Compound; Symmetry; System; Functional; Remark; Workfunction [eV]
tetragonal VPt8; #139; (301) surface plane; r²SCAN; -; 5.46
Pd3In; P63/mmc; (10-10) surface, 9.8 Å film; HSE06; -; 4.68
La2NiCu2; C2/m; (001) surface, no spin; r²SCAN; -; 2.77
tetragonal Sc4Cu3Ag; #123; (100) surface plane, terminated by Ag (out of Cu3Ag), with 4 Sc beneath; r²SCAN; -; 3.71
ZrS3; -; Cl-for-S substitution (3-fold site) in a sheet, 8.33% Cl; HSE06; doubtful: the k-mesh, or the interpolation on it, may be too coarse; 5.87
tetragonal Ba3O2; #109; (110) surface plane, 8.2 Å film; HSE06; -; 1.89
orthorhombic LaGeH; #62; (011) surface plane; r²SCAN; -; 3.97
tetragonal Cu2ScO4; #88; (110) surface plane, O-terminated, with Sc beneath; r²SCAN; -; 5.86
Nb2RuTe4; -; (110) thin film, about 11 Å thick (on the ordered crystal's own axes); HSE06; -; 4.61
BaSr8Ca4; -; (100) film, about 7 Å thick (on the ordered crystal's own axes), with Li for the outermost Ca; r²SCAN; -; 2.58
CaAuAs; -; (11-20) thin film, about 11 Å thick (on the ordered crystal's own axes); r²SCAN; -; 3.83
rhombohedral Ba6In5N; #167; (10-11) surface plane, Ba-terminated, with In beneath; r²SCAN; -; 2.53